DFT results

nickel gold oxide NiAu$_{3}$O$_{6}$ (R-3m, no. 166) by r2SCAN+U => cell volume (hexagonal axes, 60 atoms) 1013 Å³, volume per atom 16.89 Å³